DFT results

YSnP<sub>2</sub> in P4/mmm
functional: DFT-r2SCAN
mass per unit volume: 4.95 g/cm³
N(E<sub>F</sub>): 0.209 per eV per atom

SrGeMoO<sub>6</sub> in P312, under biaxial strain of -2.25% in the (11-20) plane, other dimensions fixed
functional: optB86b-vdW
theoretical band-gap energy: 1.9 eV

CsPF<sub>6</sub> in R-3m
functional: r2SCAN0
V/N: 17 A^3/atom

CsBa<sub>2</sub>PdH<sub>5</sub> in I4/mcm
functional: DFT-r2SCAN
magnetization M: 0.0 μB per atom

SrCd2As2 in P-3m1
functional: r2SCAN+rVV10
mass per unit volume: 6.03 g/cm³
decomposition energy (negative if stable): -93 meV per atom
cohesive energy E<sub>c</sub>: 2.93 eV/atom

RuIrGeSi in P4mm
functional: DFT-PBE
average DOS within approximately ±0.2 eV of the Fermi level: 0.465 states/eV per atom
avg. Fermi velocity v<sub>F</sub>: 5.073 10⁵ m/s

PdIn in Pm-3m
functional: r2SCAN+rVV10
V/N: 17 A^3/atom

CoIrP in F-43m
functional: DFT-r2SCAN
magnetization M: 0.0 μB per atom

ZrSiC<sub>2</sub> in P3m1
functional: DFT-PBEsol
B<sub>0</sub>: 165 GPa

SrRh3Pb2 in P6/mmm
functional: DFT-r2SCAN
formation energy per atom: -0.3 eV/atom

fluorite-type LaH<sub>2</sub> in Fm-3m
functional: DFT (LDA)
average DOS within approximately ±0.2 eV of the Fermi level: 0.333 states/eV per atom
avg. Fermi velocity v<sub>F</sub>: 4.898 10⁵ m/s

chalcopyrite ZnGeP2 in I-42d
functional: DFT-r2SCAN
mass per unit volume: 4.17 g/cm³
decomposition energy (negative if stable): -42 meV per atom
cohesive energy E<sub>c</sub>: 3.32 eV/atom
expt.: density 4.17 g/cm³ (chalcopyrite)